{"formula": "AlCa3P3", "sg": "Pnma", "case": "O atom occupying a P lattice site (OP), 4c lattice site at (0.1, 0.25, 0.88) in reduced coordinates", "xc": "r²SCAN with HSE06 band edges", "E(+/0) - E_VBM [eV]": 1.54, "donor ionization energy (+/0) [eV]": 0.02}
{"formula": "BeCd4Se5", "sg": "I-4", "case": "Se monovacancy (VSe), 2c lattice site at (0, 0.5, 0.25) in reduced coordinates", "xc": "r²SCAN+rVV10 with HSE06 band edges", "E(2+/0) - E_VBM [eV]": 0.91, "E_CBM - E(2+/0) [eV]": 1.07}
{"formula": "kermesite (OS2Sb2)", "case": "antisite S on the Sb sublattice (SSb), 2i site at (0.01, 0.16, 0.13)", "xc": "r²SCAN+rVV10 with HSE06 band edges", "E(+/−) - E_VBM [eV]": 1.50}
{"formula": "BeP2Si", "sg": "I-42d", "case": "P monovacancy (VP)", "xc": "r²SCAN with HSE06 band edges", "E(+/0) - E_VBM [eV]": 1.10, "donor ionization energy (+/0) [eV]": 0.78, "acceptor ionization energy (0/−) [eV]": 1.81, "E_CBM - E(0/−) [eV]": 0.06}
{"formula": "GaLaO4Sr", "sg": "I4mm", "case": "antisite Ga on the La sublattice (GaLa)", "xc": "r²SCAN with HSE06 band edges", "E(+/0) - E_VBM [eV]": 0.87, "donor ionization energy (+/0) [eV]": 3.92, "E(0/2−) - E_VBM [eV]": 3.67, "E_CBM - E(0/2−) [eV]": 1.12}
{"formula": "CuMg2GaS4", "sg": "I-42m", "case": "Cu vacancy", "xc": "r²SCAN with HSE06 band edges", "remark": "further charges may be stable", "acceptor ionization energy (0/−) [eV]": 0.55, "E_CBM - E(0/−) [eV]": 2.41}
{"formula": "SbSe3Y", "sg": "P2_1/m", "case": "N atom occupying a Se lattice site (NSe), 2e site (0.1, 0.25, 0.66)", "xc": "HSE06", "acceptor ionization energy (0/−) [eV]": 0.04, "E_CBM - E(0/−) [eV]": 1.30}
{"formula": "Hf2N2O", "sg": "I4/mmm", "case": "interstitial N (N_{i})", "xc": "HSE06", "remark": "further charges may be stable", "E(3+/+) - E_VBM [eV]": 0.40, "E_CBM - E(3+/+) [eV]": 2.62, "E(+/0) - E_VBM [eV]": 0.68, "donor ionization energy (+/0) [eV]": 2.35, "acceptor ionization energy (0/−) [eV]": 1.49, "E_CBM - E(0/−) [eV]": 1.53}
{"formula": "TeZn", "sg": "P6_3mc", "case": "Al atom occupying a Zn lattice site (AlZn), Wyckoff position 2b at (1/3, 2/3, 0.75)", "xc": "r²SCAN+rVV10 with HSE06 band edges", "E(+/−) - E_VBM [eV]": 2.07, "E_CBM - E(+/−) [eV]": 0.25}
{"formula": "kesterite Cu2S4SnZn", "case": "antisite Zn on the Cu sublattice (ZnCu), 2c lattice site at (0, 0.5, 0.25) in reduced coordinates", "xc": "HSE06", "remark": "further charges may be stable", "E(+/0) - E_VBM [eV]": 1.29, "donor ionization energy (+/0) [eV]": 0.02}
{"formula": "InTe", "sg": "R3m", "case": "Te vacancy, site 3a at 0 0 0.49", "xc": "HSE06", "acceptor ionization energy (0/−) [eV]": 0.60, "E_CBM - E(0/−) [eV]": 0.42, "E(−/2−) - E_VBM [eV]": 0.75, "E_CBM - E(−/2−) [eV]": 0.27}
{"formula": "B2Mg3O6", "sg": "Pnnm", "case": "C atom occupying an O lattice site (CO), 4g (0.25, 0.68, 0)", "xc": "HSE06", "remark": "further charges may be stable", "E(4+/3+) - E_VBM [eV]": 2.16, "E_CBM - E(4+/3+) [eV]": 5.11, "E(3+/2+) - E_VBM [eV]": 2.18, "E_CBM - E(3+/2+) [eV]": 5.09, "E(2+/+) - E_VBM [eV]": 2.28, "E_CBM - E(2+/+) [eV]": 4.98}
{"formula": "alpha-quartz SiO2", "sg": "P3221", "case": "vacancy of Si next to interstitial H", "xc": "HSE06", "remark": "v_Si–H_i(-3) may not be converged", "E(2−/3−) - E_VBM [eV]": 4.53, "E_CBM - E(2−/3−) [eV]": 3.25}
{"formula": "monoclinic Ga2O3", "case": "vacancy-Al pair (VGa–AlGa)", "xc": "HSE06", "remark": "the host may rearrange around Al_Ga–v_Ga(-2); Al_Ga–v_Ga can rearrange into a lower defect", "E(−/2−) - E_VBM [eV]": 2.03, "E_CBM - E(−/2−) [eV]": 2.16, "E(2−/3−) - E_VBM [eV]": 2.13, "E_CBM - E(2−/3−) [eV]": 2.05}
{"formula": "Ga4O9Sr3", "sg": "P-1", "case": "antisite Sr on the Ga sublattice (SrGa), 2i site at (0.25, 0.75, 0.44)", "xc": "r²SCAN with HSE06 band edges", "E(2+/+) - E_VBM [eV]": 1.02, "E_CBM - E(2+/+) [eV]": 3.62, "E(+/0) - E_VBM [eV]": 1.27, "donor ionization energy (+/0) [eV]": 3.36, "acceptor ionization energy (0/−) [eV]": 2.02, "E_CBM - E(0/−) [eV]": 2.62}
{"formula": "Sr2Zr3O8", "sg": "C2/m", "case": "Nb on Zr's site, site 4h at 0 0.26 0.5", "xc": "DD-RSH-CAM", "E(+/0) - E_VBM [eV]": 4.95, "donor ionization energy (+/0) [eV]": 2.24, "acceptor ionization energy (0/−) [eV]": 5.83, "E_CBM - E(0/−) [eV]": 1.37}